First-principles data

Au2CoSc3 [P4/mmm]; PBEsol+DMFT; electronic specific-heat coefficient γ: 11.532 mJ/(mol K²)